Simulation summary

MACE-MPA-0 (machine-learned potential) gives ZrNb3O8 (Pmm2) a unit-cell volume (12 atoms) of 223.3 Å³.

r2SCAN predicts that Y2AgO2 (I4/mmm, No. 139) has a unit-cell volume of 182.1 Å³ and a number of formula units Z of 2.

PET-OMAD-S (machine-learned potential) predicts that Ti4Ir3RhSb4 (P-43m, No. 215) has a unit-cell volume of 227.7 Å³, a number of atoms in the cell of 12 and a volume per atom of 18.98 Å³.

r2SCAN+SOC predicts that ordered TaVGe0.5Si0.5 (P4mm, No. 99) has a unit-cell volume of 88.96 Å³ and a number of atoms in the cell of 6.